Simulation summary

According to r²SCAN+rVV10, laitakarite (Bi$_4$Se$_3$) has a rms displacement along one axis at 298 K (Bi) of 0.124 Å and a rms displacement along one axis at 298 K (Se) of 0.107 Å. At the r²SCAN level, C$_2$Hf$_6$N$_5$ (P$\bar{3}$m1) shows a net magnetic moment of 0.00 μB per atom. According to r²SCAN+rVV10, ML InSe supported on PdTe$_2$ has a unrelaxed work of separation of 0.287 J/m², a spacing of 3.181 Å, a work function of the contact of 4.792 eV and a change of vacuum level on adding the sheet of -0.042 eV. According to r²SCAN+U, B$_2$Mn$_3$O$_6$ (Pnnm) has a mean phonon frequency (Mn) of 185 cm-1, a mean phonon frequency (B) of 877 cm-1 and a mean phonon frequency (O) of 480 cm-1. According to dielectric-dependent PBE0, the interface between Sr$_{0.7}$Zr$_{0.3}$O$_{1.3}$ and 4H-SiC (remark: a learned potential made the glass) has a theoretical insulator gap of 5.08 eV. According to N12, BC$_4$CuN$_4$ (P$\bar{4}$3m) has a static dielectric constant of 3.1. At the r²SCAN level, B$_2$Mg$_2$Rh$_5$Sn (P4/mbm) shows a field gradient Vzz (B) of 0.29 ×10²¹ V/m², a field gradient's asymmetry (B) of 0.36, a quadrupole coupling size (B) of 0.285 MHz and a highest NQR line (B) of 0.146 MHz. At the PBEsol level, Sr3S2Te (P-3m1) shows a bulk modulus of 46 GPa. At the r²SCAN level, Ga$_2$InSn (Cmcm) shows a quadrupole coupling size (Ga) of 9.79 MHz, a highest NQR line (Ga) of 4.99 MHz, a field gradient Vzz (Sn) of -2.55 ×10²¹ V/m² and a field gradient's asymmetry (Sn) of 0.64. According to r²SCAN, Ga$_3$LaMg$_4$ (P4/mmm) has a highest phonon energy of 36 meV. At the PET-OMAD-S (machine-learned potential) level, Cd$_8$S$_6$SeTe (Pm) shows a volume of 26.2 Å³ per atom. According to r²SCAN with spin–orbit coupling, holes in K2Ag4S3 (C2/m) (remark: The undoped crystal's own electrons and holes change the coefficient by 10 μV/K or more up to 10¹⁹ per cm³ at 600 K and up to 10¹⁹ at 900 K, and the second set's often at heavier doping and lower temperature too. Those values hang on the gap, and on giving electrons and holes the same relaxation time. r2SCAN usually makes a gap too narrow. HSE06 gives these bands a gap of 0.88 eV) has a highest power factor over relaxation time (300 K) of 7.4 ×10¹⁰ W/(m K² s), a highest power factor over relaxation time (600 K) of 15 ×10¹⁰ W/(m K² s) and a highest power factor over relaxation time (900 K) of 22 ×10¹⁰ W/(m K² s). At the r²SCAN with HSE06 band edges level, the O self-interstitial in monoclinic O$_4$WZn (Δμ at the growth limit of lowest defect ΔH$_f$) (remark: further charges may be stable) shows a formation energy with Fermi level in mid gap of 3.23 eV. At the HSE06 level, P on the Si site in stannite Cu$_2$SiTe$_4$Zn (I$\bar{4}$2m) shows a zero phonon line (electron capture at charge +1) of 0.68 eV, a relaxation energy (electron capture at charge +1) of 0.16 eV, a mean phonon energy (electron capture at charge +1) of 19 meV, a lower bound on the Huang Rhys factor (electron capture at charge +1) of 8.6, a classical barrier to nonradiative capture (electron capture at charge +1) of 0.43 eV and an emission peak if radiative (electron capture at charge +1) of 0.52 eV. According to r²SCAN, Ca$_2$MnSe$_3$ (Pnma) has a theoretical band gap of 2.02 eV. According to HSE06, Cl$_8$K$_2$PbPu (Pmmm) has a theoretical least direct gap of 1.35 eV. At the r²SCAN level, the (Fe_N + N_Fe) defect complex in alpha″-Fe$_8$N (charge: 0) (remark: ends as another defect, in which an exchanged atom lies far from the site that it was given) shows an energy to exchange two nearby atoms of 7.64 eV. At the r²SCAN with spin–orbit coupling level, Rb2PdS2 (Immm) shows a valence spin splitting of 0.00 meV, a valence spin splitting coefficient α of 0.00 eV Å, a conduction spin splitting of 0.00 meV and a conduction spin splitting coefficient α of 0.00 eV Å. At the r²SCAN+rVV10 level, TlInAl2Br8 (R-3) shows an electrons per atom (filled shells, Al 3p) of 1.6, an electrons per atom (filled shells, Br 4p) of 5.4 and a band centre from the valence band top (filled shells, Br 4p) of -2.09 eV. At the r²SCAN+rVV10 level, Br$_{10}$OTa$_2$Te$_4$ (P$\bar{1}$) shows an energy above hull of 4 meV/atom, a cohesive energy of 3.53 eV/atom, a density of 5.30 g/cm³ and a formation energy with spin-orbit coupling of -0.917 eV/atom. According to HSE06 with spin–orbit coupling, free holes in Ge$_5$SeTe$_4$ (I4/mmm) has a Seebeck coefficient at 900 K (doping 1e+18 per cm³) of 132 μV/K, a Seebeck coefficient at 900 K (doping 1e+19 per cm³) of 199 μV/K, a Seebeck coefficient at 900 K (doping 1e+20 per cm³) of 218 μV/K and a Seebeck coefficient at 900 K (doping 1e+21 per cm³) of 89 μV/K. According to r²SCAN, AgBrF$_3$HSr$_3$ (Imm2) has an electron mass in the lightest direction of 0.45 mₑ, an electrons' distance to the next band at their edge of 1.27 eV, an electrons' least distance to the next band, among the states near their edge of 1.15 eV, a distance from the electrons' edge to the other spin's of 0.00 eV, a hole mass in the lightest direction of 0.60 mₑ and a holes' distance to the next band at their edge of 2.93 eV. At the r²SCAN level, BaN$_2$Ti (P4/nmm) (temperature: 600 K) shows a median free path (heat carriers) of 11 nm, a median speed (heat carriers) of 2.8 km/s and a median lifetime (heat carriers) of 5.0 ps. At the optB86b-vdW level, GeSe (P2$_1$/m) shows a density of 5.35 g/cm³ and an energy above competing phases of 20 meV/atom. In the lab, GeSe (orthorhombic, Pnma) shows a density of 5.6 g/cm³ (298 K).